Calculated properties

Hf₃Pd₂Zn (space group P4mm, No. 99)
functional: DFT-r2SCAN
electron population outside the atomic regions per formula unit: 0.19

Sc2HfZr6 (space group C2/m)
functional: DFT-r2SCAN
electron population outside the atomic regions per formula unit: 0.11

CaLa₂Si₂ (space group P4/mbm, No. 127)
functional: DFT-r2SCAN
electron population outside the atomic regions per formula unit: 0.32

Ca₃Mg (space group Pm3̄m, No. 221)
functional: DFT-r2SCAN
electron population outside the atomic regions per formula unit: 0.94

Ba₃IrN₃ (space group P6₃/m, No. 176)
functional: DFT-r2SCAN
electron population outside the atomic regions per formula unit: 0.13

In₃La₂Mg₆ (space group P6̄2m, No. 189)
functional: DFT-r2SCAN
electron population outside the atomic regions per formula unit: 0.59

AgNiY₄ (space group F4̄3m, No. 216)
functional: DFT-r2SCAN
electron population outside the atomic regions per formula unit: 0.42

Ti₂Zr₃ (space group C2/c, No. 15)
functional: DFT-r2SCAN
electron population outside the atomic regions per formula unit: 0.03

Cs₆HfS₄ (space group P6₃mc, No. 186)
functional: r²SCAN+rVV10
electron population outside the atomic regions per formula unit: 0.20

barium monofluoride (BaF) (space group R3̄m, No. 166)
functional: DFT-r2SCAN
electron population outside the atomic regions per formula unit: 0.02

HfRhZr (space group P4/mmm, No. 123)
functional: DFT-r2SCAN
electron population outside the atomic regions per formula unit: 0.19

Hf₄InSc (space group Cmmm, No. 65)
functional: DFT-r2SCAN
electron population outside the atomic regions per formula unit: 0.25

Ca2La3Ge3 (space group P63/mcm)
functional: DFT-r2SCAN
electron population outside the atomic regions per formula unit: 0.04

HfIn₃Sc₁₂ (space group P4/mmm, No. 123)
functional: DFT-r2SCAN
electron population outside the atomic regions per formula unit: 0.57

Ca₄N₄U (space group C2/m, No. 12)
functional: DFT-r2SCAN
electron population outside the atomic regions per formula unit: 0.52